First-principles data

r2SCAN run on Co3Ni3S8 in R-3m finished: shear modulus = 58.2 GPa, Young's modulus = 152 GPa, Poisson ratio = 0.31, density = 5.00 g/cm³, hydrostatic bulk modulus = 133 GPa, universal anisotropy index = 0.04
r2SCAN run on (111)-oriented SnGeF6 surface in Fm-3m, top layer a half-occupied layer of Sn, then 3 F finished: outer atoms move out from slab middle (Sn) = -1.42 Å
r2SCAN run on AuCuSb in F-43m, 121Sb Mössbauer spectrum finished: isomer shift against InSb (Sb) = -1.39 mm/s, quadrupole coupling (Sb) = 0.00 mm/s
LDA run on Ag5Sr in P6/mmm, keeping the SrMg5 lattice finished: density of states within about 0.2 eV of the Fermi level = 0.399 states/eV per atom
rev-vdW-DF2 run on PtSnZrS6 in P3m1, +1% biaxial strain parallel to (0001) finished: electron effective mass = 0.54 electron masses
r2SCAN+rVV10 run on K3NaAg2P2 in Pm finished: electron mass (along b) = 0.17 m_e, electron mass (at 8° from [10−1]) = 0.67 m_e, electron mass (at 9° from [101]) = 0.79 m_e
r2SCAN+U run on Ti2Ba2O5 in Imma finished: magnetisation = 0.17 T, spin polarisation at Fermi level = 100 %
HSE06 run on Mg2GeO4 in I-42d, +3% biaxial strain parallel to (001) finished: theoretical smallest direct gap = 5.040 eV, energy relative to the unstrained cell = 9.471 meV/atom, mean in-plane stress, positive in tension = 4.333 GPa; vs measured: Mg2GeO4 (spinel, Fd-3m): optical gap = 5.1 eV (film, spectroscopic ellipsometry)